Calculated properties

Task: estimate the r²SCAN result for Ca2MnIr4Ge3 [P-4m2].
Answer: magnetic moment per atom 0.00 μB per atom